rhombohedral potassium sodium gadolinium bromide (KNa2GdBr6) (R3, rhombohedral) by r2SCAN+rVV10 => nearest neighbours (Gd–Br) 2.81 Å, nearest neighbours (Na–Br) 2.90 Å, nearest neighbours (K–Br) 3.17 Å
ZnVO3 (P-1) by r2SCAN+U => nearest neighbours (V–O) 1.71 Å
monoclinic potassium cerium titanium sulfide (K2Ce2TiS6) (C2/m, monoclinic) by r2SCAN+rVV10 => nearest neighbours (Ti–S) 2.48 Å, nearest neighbours (Ce–S) 2.81 Å, nearest neighbours (K–S) 3.14 Å
monoclinic iron nickel arsenide (Fe3NiAs8) (P2/m, monoclinic) by r2SCAN meta-GGA => nearest neighbours (Fe–As) 2.32 Å, nearest neighbours (Ni–As) 2.39 Å
triclinic platinum vanadium sulfide (Pt2VS6) (P-1, triclinic) by r2SCAN+rVV10 => nearest neighbours (V–S) 2.24 Å, nearest neighbours (Pt–S) 2.36 Å
Y8Si3PTe3 (R-3m) by r2SCAN+rVV10 => nearest neighbours (Y–Si) 2.85 Å, nearest neighbours (Y–P) 2.86 Å, nearest neighbours (Y–Te) 3.10 Å
orthorhombic LaMgSnBi intermetallic (Pmmm, orthorhombic) by r2SCAN+rVV10 => nearest neighbours (La–Sn) 3.35 Å, nearest neighbours (Mg–Bi) 3.35 Å
tetragonal strontium ruthenium phosphide (SrRu2P2) (I4/mmm, tetragonal) by r2SCAN meta-GGA => nearest neighbours (Ru–P) 2.31 Å, nearest neighbours (Sr–P) 3.32 Å
monoclinic InSn3 intermetallic (P21/m, monoclinic) by r2SCAN meta-GGA => nearest neighbours (Sn–Sn) 3.04 Å, nearest neighbours (In–Sn) 3.06 Å
LiVO(PO4) (P-1) by r2SCAN+U => nearest neighbours (P–O) 1.52 Å, nearest neighbours (V–O) 1.65 Å, nearest neighbours (Li–O) 1.98 Å
hexagonal Sc3Ru2RhGa3 intermetallic (P-62m, hexagonal) by r2SCAN meta-GGA => nearest neighbours (Rh–Ga) 2.59 Å, nearest neighbours (Ru–Ga) 2.62 Å, nearest neighbours (Sc–Ru) 2.77 Å
hexagonal Sr(SH)Br (P63mc, hexagonal) by r2SCAN+rVV10 => nearest neighbours (H–S) 1.34 Å, nearest neighbours (Sr–S) 2.94 Å, nearest neighbours (H–Br) 3.04 Å
monoclinic C12H8N6O2S (C2/c, monoclinic) by r2SCAN+rVV10 => nearest neighbours (C–H) 1.08 Å, nearest neighbours (N–N) 1.27 Å, nearest neighbours (C–N) 1.38 Å, nearest neighbours (O–S) 1.42 Å
tetragonal calcium magnesium neptunium nitride (Ca2MgNpN4) (I4/mmm, tetragonal) by r2SCAN meta-GGA => nearest neighbours (Np–N) 1.99 Å, nearest neighbours (Mg–N) 2.33 Å, nearest neighbours (Ca–N) 2.39 Å
monoclinic Na3Tm2SbTe6 (C2/m, monoclinic) by r2SCAN+rVV10 => nearest neighbours (Tm–Te) 3.04 Å, nearest neighbours (Sb–Te) 3.06 Å, nearest neighbours (Na–Te) 3.19 Å
trigonal VOF2 (P31, trigonal) by r2SCAN+U => nearest neighbours (V–O) 1.62 Å, nearest neighbours (V–F) 1.90 Å